Computed values

LaAu<sub>2</sub> (#141) was studied in DFT (r2SCAN), where its energy above hull (E<sub>hull</sub>) equals 43 meV atom⁻¹, its E<sub>coh</sub> equals 4.43 eV/atom, its DOS at the Fermi level equals 0.48 per eV per atom, its unrenormalized Sommerfeld coefficient γ<sub>0</sub> equals 3.39 mJ/(mol K²), its theoretical density equals 11.67 g/cm3 and its formation energy E<sub>f</sub> calculated with spin–orbit coupling (SOC) equals -0.860 eV/atom.
Ca<sub>2</sub>Pd<sub>5</sub>Zn<sub>4</sub> (#69) was studied in DFT (r2SCAN), where its energy above hull (E<sub>hull</sub>) equals 65 meV atom⁻¹, its E<sub>coh</sub> equals 3.36 eV/atom, its DOS at the Fermi level equals 0.36 per eV per atom, its unrenormalized Sommerfeld coefficient γ<sub>0</sub> equals 9.5 mJ/(mol K²) and its theoretical density equals 7.09 g/cm3.
Within DFT (r2SCAN), Pd<sub>5</sub>Cu<sub>2</sub>Bi (#139) is found to have an energy above hull (E<sub>hull</sub>) of 0.0 meV atom⁻¹, an E<sub>coh</sub> of 4.01 eV/atom, a DOS at the Fermi level of 0.55 per eV per atom, an unrenormalized Sommerfeld coefficient γ<sub>0</sub> of 10.40 mJ/(mol K²), a theoretical density of 11.89 g/cm3 and a formation energy E<sub>f</sub> calculated with spin–orbit coupling (SOC) of -0.161 eV/atom.
ScAg<sub>3</sub>Au<sub>12</sub> (#123) was studied in DFT (r2SCAN), where its energy above hull (E<sub>hull</sub>) equals 33 meV atom⁻¹, its E<sub>coh</sub> equals 3.55 eV/atom, its DOS at the Fermi level equals 0.34 per eV per atom, its unrenormalized Sommerfeld coefficient γ<sub>0</sub> equals 12.8 mJ/(mol K²), its theoretical density equals 16.13 g/cm3 and its formation energy E<sub>f</sub> calculated with spin–orbit coupling (SOC) equals -0.195 eV/atom.
Y3Mg4 (P63/m) was studied in DFT (r2SCAN), where its energy above hull (E<sub>hull</sub>) equals 86 meV atom⁻¹, its E<sub>coh</sub> equals 2.77 eV/atom, its DOS at the Fermi level equals 0.81 per eV per atom, its unrenormalized Sommerfeld coefficient γ<sub>0</sub> equals 13.30 mJ/(mol K²) and its theoretical density equals 3.16 g/cm3.
Sr<sub>4</sub>Au<sub>3</sub>Al (#25) was studied in DFT (r2SCAN), where its energy above hull (E<sub>hull</sub>) equals 39 meV atom⁻¹, its E<sub>coh</sub> equals 3.28 eV/atom, its DOS at the Fermi level equals 0.72 per eV per atom, its unrenormalized Sommerfeld coefficient γ<sub>0</sub> equals 13.60 mJ/(mol K²), its theoretical density equals 6.60 g/cm3 and its formation energy E<sub>f</sub> calculated with spin–orbit coupling (SOC) equals -0.657 eV/atom.
Within DFT (r2SCAN), Li<sub>2</sub>CuUS<sub>4</sub> (#10) is found to have an energy above hull (E<sub>hull</sub>) of 73 meV atom⁻¹, an E<sub>coh</sub> of 4.33 eV/atom, a DOS at the Fermi level of 0.33 per eV per atom, an unrenormalized Sommerfeld coefficient γ<sub>0</sub> of 6.16 mJ/(mol K²), a theoretical density of 4.99 g/cm3 and a formation energy E<sub>f</sub> calculated with spin–orbit coupling (SOC) of -1.294 eV/atom.
Within DFT (r2SCAN), Mg<sub>2</sub>Pd<sub>5</sub>Si (#55) is found to have an energy above hull (E<sub>hull</sub>) of 0.0 meV atom⁻¹, an E<sub>coh</sub> of 4.29 eV/atom, a DOS at the Fermi level of 0.21 per eV per atom, an unrenormalized Sommerfeld coefficient γ<sub>0</sub> of 3.92 mJ/(mol K²) and a theoretical density of 8.65 g/cm3.
Within DFT (r2SCAN), Fe<sub>3</sub>PtP<sub>8</sub> (#10) is found to have an energy above hull (E<sub>hull</sub>) of 91 meV atom⁻¹, an E<sub>coh</sub> of 4.33 eV/atom, a DOS at the Fermi level of 0.14 per eV per atom, an unrenormalized Sommerfeld coefficient γ<sub>0</sub> of 3.8 mJ/(mol K²), a theoretical density of 6.24 g/cm3 and a formation energy E<sub>f</sub> calculated with spin–orbit coupling (SOC) of -0.432 eV/atom.
Within DFT (r2SCAN), TaRhCu4 (F-43m) is found to have an energy above hull (E<sub>hull</sub>) of 26 meV atom⁻¹, an E<sub>coh</sub> of 4.98 eV/atom, a DOS at the Fermi level of 0.20 per eV per atom, an unrenormalized Sommerfeld coefficient γ<sub>0</sub> of 2.82 mJ/(mol K²), a theoretical density of 11.85 g/cm3 and a formation energy E<sub>f</sub> calculated with spin–orbit coupling (SOC) of -0.153 eV/atom.
Within DFT (r2SCAN), Ni<sub>4</sub>RhZn<sub>5</sub> (#123) is found to have an energy above hull (E<sub>hull</sub>) of 9 meV atom⁻¹, an E<sub>coh</sub> of 3.43 eV/atom, a DOS at the Fermi level of 0.38 per eV per atom, an unrenormalized Sommerfeld coefficient γ<sub>0</sub> of 8.9 mJ/(mol K²) and a theoretical density of 9.26 g/cm3.
Sr<sub>4</sub>Pt<sub>3</sub>Cu (#25) was studied in DFT (r2SCAN), where its energy above hull (E<sub>hull</sub>) equals 16 meV atom⁻¹, its E<sub>coh</sub> equals 4.23 eV/atom, its DOS at the Fermi level equals 0.28 per eV per atom, its unrenormalized Sommerfeld coefficient γ<sub>0</sub> equals 5.28 mJ/(mol K²), its theoretical density equals 7.76 g/cm3 and its formation energy E<sub>f</sub> calculated with spin–orbit coupling (SOC) equals -0.670 eV/atom.
Within DFT (r2SCAN), VRhGa (P-62m) is found to have an energy above hull (E<sub>hull</sub>) of 42 meV atom⁻¹, an E<sub>coh</sub> of 4.83 eV/atom, a DOS at the Fermi level of 0.21 per eV per atom, an unrenormalized Sommerfeld coefficient γ<sub>0</sub> of 1.47 mJ/(mol K²) and a theoretical density of 8.91 g/cm3.
Y2HfNiCu2Al3 (Amm2) was studied in DFT (r2SCAN), where its energy above hull (E<sub>hull</sub>) equals 43 meV atom⁻¹, its E<sub>coh</sub> equals 4.71 eV/atom, its DOS at the Fermi level equals 0.67 per eV per atom, its unrenormalized Sommerfeld coefficient γ<sub>0</sub> equals 14.22 mJ/(mol K²), its theoretical density equals 6.47 g/cm3 and its formation energy E<sub>f</sub> calculated with spin–orbit coupling (SOC) equals -0.504 eV/atom.
Within DFT (r2SCAN), CsPdF<sub>6</sub> (#166) is found to have an energy above hull (E<sub>hull</sub>) of 8 meV atom⁻¹, an E<sub>coh</sub> of 3.05 eV/atom, a DOS at the Fermi level of 0.96 per eV per atom, an unrenormalized Sommerfeld coefficient γ<sub>0</sub> of 18.08 mJ/(mol K²) and a theoretical density of 4.08 g/cm3.
ZrTiRh4Zn2 (P4/mmm) was studied in DFT (r2SCAN), where its energy above hull (E<sub>hull</sub>) equals 7 meV atom⁻¹, its E<sub>coh</sub> equals 5.23 eV/atom, its DOS at the Fermi level equals 0.16 per eV per atom, its unrenormalized Sommerfeld coefficient γ<sub>0</sub> equals 2.96 mJ/(mol K²) and its theoretical density equals 9.71 g/cm3.